DFT results

HSE06 run on HfO2 (Pca21, orthorhombic), substitutional Zr on the Hf site neighboring a missing Hf atom (remark: the host may rearrange around Zr_Hf–v_Hf(-1); Zr_Hf–v_Hf can rearrange into a lower defect) finished: magnetic moment (q = -1) = 1 μ_B
HSE06 run on wurtzite GaN (P63mc, hexagonal), substitutional Ca on the Ga site neighboring a missing Ga atom (remark: the host may rearrange around Ca_Ga–v_Ga(0); Ca_Ga–v_Ga can rearrange into a lower defect) finished: magnetic moment (q = 0) = 0 μ_B
HSE06 run on diamond cubic Si (Fd-3m), Pt on Si's site finished: magnetic moment (q = +2) = 0 μ_B, magnetic moment (q = +1) = 1 μ_B